Calculated properties

TaMn2 [Fd-3m] by r2SCAN → metric chroma (C*) 0.0, lightness index L* 81, redness (a*) 0.00, CIE b* 0.0, lowest plasma energy ħω_p over all polarisations 2.35 eV, plasma frequency anisotropy ωp,mid/ωp,max along the principal axes 0.84